Simulation summary

According to DFT-r2SCAN, glassy Zr–W (73 at.% Zr and 27 at.% W) (remark: a learned potential made the glass) has a DC electrical resistivity at 300 K in the Kubo–Greenwood formalism of 142 μΩ cm.
At the DFT-r2SCAN level, glassy Zr–Ni–Cu (62 at.% Zr, 21 at.% Ni and 17 at.% Cu) (remark: a learned potential made the glass) shows a DC electrical resistivity at 300 K in the Kubo–Greenwood formalism of 162 μΩ cm.